First-principles data

SrMgO2 in P4/nmm by PBEsol (remark: doubtful: two programs disagree under PBEsol) => lowest optical-branch frequency at the BZ center (negative for an imaginary mode) 53.90 cm-1
ZnSb2S in R3m by PBEsol+D3 => lowest optical-branch frequency at the BZ center (negative for an imaginary mode) 28.99 cm-1
WAs2 in P-6m2 by BEEF-vdW => lowest optical-branch frequency at the BZ center (negative for an imaginary mode) 174.0 cm-1
SbPO2F6 in P-1 by rVV10 => lowest optical-branch frequency at the BZ center (negative for an imaginary mode) 36.31 cm-1
PbO in P2_13 by PBEsol => lowest optical-branch frequency at the BZ center (negative for an imaginary mode) 64.01 cm-1, isotropic average of the lattice thermal conductivity tensor at room temperature 4.116 W m⁻¹ K⁻¹, average lattice thermal conductivity of the isotopically pure crystal at room temperature 4.124 W m⁻¹ K⁻¹; vs experimental value: PbO (phase not stated): thermal conductivity 2.9 W/(m K) (polycrystal, 311 K)
Tl2SnSTe2 in P3m1 by r2SCAN => lowest optical-branch frequency at the BZ center (negative for an imaginary mode) 30.69 cm-1
Zr2GaAl3 in R-3m by r2SCAN => lowest optical-branch frequency at the BZ center (negative for an imaginary mode) 122.0 cm-1
CuPtO3 in R-3 by CHGNet 0.3.0 (machine-learned potential) => lowest optical-branch frequency at the BZ center (negative for an imaginary mode) 73.03 cm-1
SrMoO4 in R-3m, on the lattice of SrUO4 by N12 => lowest optical-branch frequency at the BZ center (negative for an imaginary mode) -377.8 cm-1
RhNiCuIn in F-43m by PET-OMat-S (machine-learned potential) => lowest optical-branch frequency at the BZ center (negative for an imaginary mode) 153.5 cm-1
VTe2 in P-3m1, +3.6% shear strain between [1-100] and [0001] by r2SCAN+D3(BJ) (remark: doubtful: the cells may be in different spin or electronic states, so their differences needn't come from the stated change) => lowest optical-branch frequency at the BZ center (negative for an imaginary mode) 102.0 cm-1
LiMg3Ge8 in R-3m by MACE-MPA-0 (machine-learned potential) => lowest optical-branch frequency at the BZ center (negative for an imaginary mode) 51.69 cm-1
AsO2 in Im-3m by LDA => lowest optical-branch frequency at the BZ center (negative for an imaginary mode) 102.0 cm-1
Hf2NiAl in Pmm2 by PBEsol => lowest optical-branch frequency at the BZ center (negative for an imaginary mode) 66.06 cm-1
Mg2RuGa3 in R-3m, -3% biaxial strain in the (0001) plane by r2SCAN => lowest optical-branch frequency at the BZ center (negative for an imaginary mode) 57.18 cm-1
ZnTe in P6422, +2.25% uniaxial strain along [0001], other dimensions held by PBEsol => lowest optical-branch frequency at the BZ center (negative for an imaginary mode) 44.69 cm-1
LiSrP in P-6m2, +2.4% biaxial strain in the (11-20) plane by CHGNet 0.3.0 (machine-learned potential) => lowest optical-branch frequency at the BZ center (negative for an imaginary mode) 97.54 cm-1
Sn3Se4Te2 in P-3m1, -0.8% uniaxial strain along [11-20] by r2SCAN+D3(BJ) => lowest optical-branch frequency at the BZ center (negative for an imaginary mode) 16.78 cm-1
SrNiSn2Ge in I4mm by PBEsol => lowest optical-branch frequency at the BZ center (negative for an imaginary mode) 88.04 cm-1
CaPdNiP2 in I-4m2 by PET-OMat-S (machine-learned potential) => lowest optical-branch frequency at the BZ center (negative for an imaginary mode) 94.66 cm-1
ZrSn3S6Se2 in C2/m by PBEsol => lowest optical-branch frequency at the BZ center (negative for an imaginary mode) -34.74 cm-1
SrCaPt2Ga in Imm2 by PET-MAD-S 1.6 (machine-learned potential) => lowest optical-branch frequency at the BZ center (negative for an imaginary mode) 85.52 cm-1
Fe3Al in Fm-3m, +1% biaxial strain in the (001) plane by HSE06 (remark: doubtful: the run may have ended in a false, metastable or unconverged electronic or spin state) => lowest optical-branch frequency at the BZ center (negative for an imaginary mode) 94.67 cm-1
Cs2SrCdCl6 in Fm-3m, +0.8% biaxial strain in the (110) plane by r2SCAN+D4 => lowest optical-branch frequency at the BZ center (negative for an imaginary mode) -28.79 cm-1, ε∞ (isotropic average) 2.730, zero-frequency electronic refractive index (directional average) 1.652
MgScIrPb in F-43m by PBEsol => lowest optical-branch frequency at the BZ center (negative for an imaginary mode) 99.81 cm-1
Ag5Sn in P-62m, +2% biaxial strain in the (0001) plane by PET-OMat-S (machine-learned potential) => lowest optical-branch frequency at the BZ center (negative for an imaginary mode) 46.45 cm-1
LaFeNiSi2 in I-4m2 by PBEsol => lowest optical-branch frequency at the BZ center (negative for an imaginary mode) 154.5 cm-1
Ba2VO4 in I4/mmm by PET-OMat-S (machine-learned potential) => lowest optical-branch frequency at the BZ center (negative for an imaginary mode) 95.14 cm-1
Zr3NbIn2C2 in P3m1 by SevenNet-l3i5 (machine-learned potential) => lowest optical-branch frequency at the BZ center (negative for an imaginary mode) 49.50 cm-1
rhombohedral LaCrO3 by PET-OMat-S (machine-learned potential) (remark: not the ground state) => lowest optical-branch frequency at the BZ center (negative for an imaginary mode) 45.90 cm-1
ZnCdSe2 in P4/mmm by BEEF-vdW => lowest optical-branch frequency at the BZ center (negative for an imaginary mode) -72.08 cm-1
TaIrCoNi in I-4m2 by MACE-MPA-0 (machine-learned potential) => lowest optical-branch frequency at the BZ center (negative for an imaginary mode) 110.7 cm-1